| Formula | Symmetry | Functional | Remark | Result |
|---|---|---|---|---|
| Hf2CaBaO6 | Fm-3m, no. 225 | WC | - | unit-cell volume (40 atoms) 558.7 Å³; volume per atom 13.97 Å³ |
| Y3Au2Ag3 | P-62m | SevenNet-l3i5 (machine-learned potential) | - | unit-cell volume (8 atoms) 186.0 Å³; volume per atom 23.25 Å³ |
| CrCu3 | Pm-3m | DFT-HSE06 | not the ground state | unit-cell volume (4 atoms) 52.94 Å³ |
| Al2ZrHf5N2 | Cm, no. 8 | PET-MAD-S 1.6 (machine-learned potential) | - | unit-cell volume (20 atoms) 335.3 Å³ |
| Bi2TbLi3 | P-3m1, no. 164 | MACE-MPA-0 (machine-learned potential) | - | unit-cell volume 136.3 Å³; number of atoms in the cell 6 |
| Sn4In5Sc3 | Pmmm, no. 47 | DFT-r2SCAN | - | unit-cell volume (Z = 1) 279.1 Å³ |
| Pb2Al2La | P-3m1, no. 164 | SevenNet-0 (machine-learned potential) | - | unit-cell volume (Z = 1) 143.7 Å³ |
| CoFeB | P4/mbm, no. 127 | DFT-r2SCAN | - | unit-cell volume (Z = 4) 106.3 Å³; volume per atom 8.860 Å³ |